Computed values

When fluorite TiO2 is calculated with DFT (LDA), the hole eff. mass (directional harmonic avg.) is 0.569 mₑ. When TiO2 (anatase, I41/amd) is measured, the hole mass is 0.8 m_e (298 K).

We ran GLLB-SC on InI in Cmcm (external pressure of 2 GPa) and found that its hole eff. mass (directional harmonic avg.) is 0.148 mₑ.

We ran AM05 on ScInGa3AlN6 in Cm (remark: doubtful) and found that its hole eff. mass (directional harmonic avg.) is 1.237 mₑ.

When K2Te in Fm-3m is calculated with rSCAN (remark: doubtful), the hole eff. mass (directional harmonic avg.) is 8.739 mₑ.

We ran DFT-PBEsol on Rb4TiPtCl12 in P-3m1 and found that its hole eff. mass (directional harmonic avg.) is 2.775 mₑ.

When InAl2P3 in I-4m2 is calculated with DFT-PBEsol, the hole eff. mass (directional harmonic avg.) is 0.284 mₑ.

When CaF2 in Fm-3m (ε_biax = -3% in the (001) plane, all other strains zero) is calculated with PBE+D3(BJ), the hole eff. mass (directional harmonic avg.) is 1.850 mₑ, the energy relative to the unstrained structure is 18.37 meV/atom and the average in-plane stress (tensile positive) is -7.010 GPa.

We ran GFN1-xTB (tight binding) on B2NP in I-42d and found that its hole eff. mass (directional harmonic avg.) is 1.393 mₑ, its polycrystalline shear modulus in the Voigt-Reuss-Hill approximation is 205.2 GPa, its Young's modulus (Voigt–Reuss–Hill average) is 480.4 GPa, its C11 is 462.4 GPa and its C12 is 133.1 GPa.

We ran DFT-PBEsol on GaAlN2 in P4/nmm (with the lattice vectors of ScAlN2) and found that its hole eff. mass (directional harmonic avg.) is 0.721 mₑ.

When Li3Sb in Fm-3m (+1.8% shear strain between [001] and [110]) is calculated with DFT-r2SCAN, the hole eff. mass (directional harmonic avg.) is 0.298 mₑ, the energy relative to the unstrained structure is 0.964 meV/atom and the shear stress is 0.954 GPa.

We ran GFN1-xTB (tight binding) on SnSi5C6 in P3m1 (-3% uniaxial strain along [1-100]) and found that its hole eff. mass (directional harmonic avg.) is 1.121 mₑ, its energy relative to the unstrained structure is 11.67 meV/atom and its σ (uniaxial, tension positive) is -10.75 GPa.

When Sc2InN3 in P-3m1 is calculated with DFT-PBEsol, the hole eff. mass (directional harmonic avg.) is 0.394 mₑ, the polycrystalline shear modulus in the Voigt-Reuss-Hill approximation is 124.6 GPa, the Young's modulus (Voigt–Reuss–Hill average) is 310.1 GPa, the C11 is 402.4 GPa and the C12 is 112.7 GPa.

We ran DFT-PBE on SrGaSiH in P3m1 (ε_biax = -2% in the (0001) plane) and found that its hole eff. mass (directional harmonic avg.) is 0.186 mₑ, its energy relative to the unstrained structure is 8.674 meV/atom and its average in-plane stress (tensile positive) is -3.507 GPa.

When B1 CaS is calculated with DFT (LDA), the hole eff. mass (directional harmonic avg.) is 0.448 mₑ, the polycrystalline shear modulus in the Voigt-Reuss-Hill approximation is 45.45 GPa, the Young's modulus (Voigt–Reuss–Hill average) is 111.5 GPa, the C11 is 156.1 GPa, the C12 is 23.78 GPa and the C44 is 35.20 GPa.

When AlBN2 in R3m (ε_biax = +1.5% in the (0001) plane) is calculated with DFT-PBEsol (remark: doubtful), the hole eff. mass (directional harmonic avg.) is 0.783 mₑ.

We ran WC on InAlO3 in C2/m (remark: doubtful) and found that its hole eff. mass (directional harmonic avg.) is 4.517 mₑ.

We ran DFT-PBEsol on antifluorite Rb2Te (remark: doubtful) and found that its hole eff. mass (directional harmonic avg.) is 2.162 mₑ.

We ran GLLB-SC on calcite-type InBO3 and found that its hole eff. mass (directional harmonic avg.) is 1.658 mₑ.

We ran DFT-PBE on SrHfO3 in Imma (ε_biax = +3% in the (001) plane) (remark: doubtful) and found that its hole eff. mass (directional harmonic avg.) is 2.142 mₑ.

We ran GLLB-SC on zinc blende GaP in F-43m (external pressure of 2 GPa) and found that its hole eff. mass (directional harmonic avg.) is 0.247 mₑ. As measured, GaP (F-43m) at ambient pressure has a hole mass of 0.6 m_e (weighted average).

When CdS in P63mc (with the lattice vectors of CdSe) is calculated with DFT (LDA), the hole eff. mass (directional harmonic avg.) is 0.256 mₑ. Experimentally, unstrained CdS (P63mc) has a hole mass of 0.8 m_e (300 K).

When HgZn2S3 in P3m1 is calculated with WC, the hole eff. mass (directional harmonic avg.) is 0.284 mₑ.

When RbYS2 in R-3m is calculated with GLLB-SC, the hole eff. mass (directional harmonic avg.) is 0.672 mₑ.

We ran GLLB-SC on Mg3Hg3S5Se in P3m1 and found that its hole eff. mass (directional harmonic avg.) is 0.351 mₑ.

When w-BN (external pressure of 5 GPa) is calculated with DFT-r2SCAN, the hole eff. mass (directional harmonic avg.) is 0.666 mₑ.

We ran PBE+D3(BJ) on Mo2Se3Te in P3m1 and found that its hole eff. mass (directional harmonic avg.) is 1.153 mₑ.

When ceria (CeO2) in Fm-3m is calculated with DFT (LDA), the hole eff. mass (directional harmonic avg.) is 1.312 mₑ.

When Al2PSb in P3m1 (external pressure of 0.5 GPa) is calculated with DFT-PBE (remark: doubtful: the gap is so narrow that the bands may be inverted), the hole eff. mass (directional harmonic avg.) is 0.266 mₑ.

When rock-salt BaSe in Fm-3m (at 3 GPa) is calculated with DFT (LDA), the hole eff. mass (directional harmonic avg.) is 0.412 mₑ.

When Ge3Sb2SeS2Te3 in Cm is calculated with DFT (LDA), the hole eff. mass (directional harmonic avg.) is 0.392 mₑ.

When a two-dimensional (2D) nanosheet of BAs in P63/mmc (2-layer stack) is calculated with rev-vdW-DF2, the hole eff. mass (directional harmonic avg.) is 0.130 mₑ.

We ran DFT-PBEsol on calcite-type ScBO3 in R-3c (external pressure of 3 GPa) (remark: doubtful) and found that its hole eff. mass (directional harmonic avg.) is 1.599 mₑ.